{"compound": "KHf4C2N4F13", "space_group": "P-421m, #113", "method": "DFT (r2SCAN)", "E_f [eV per atom]": -2.96}
{"compound": "ZrC(100) deposited on cubic CdSe(110)", "method": "r2SCAN+rVV10 with HSE06 band edges", "remark": "this method failed a lab check: a barrier's change between two metals on one substrate", "φ_Bn [eV]": 0.27, "φ_Bp [eV]": 1.12}
{"compound": "AgRh4Ca2Sb3", "space_group": "P-4m2, #115", "system": "121Sb Mössbauer parameters", "method": "DFT (r2SCAN)", "average Mössbauer isomer shift (IS) referenced to InSb [mm/s]": 1.81}
{"compound": "Mn2O5P", "space_group": "C2/c, #15", "method": "r2SCAN+U", "average partial charge on manganese by Bader partitioning [e]": 1.74, "average partial charge on phosphorus by Bader partitioning [e]": 3.89, "average partial charge on oxygen by Bader partitioning [e]": -1.47}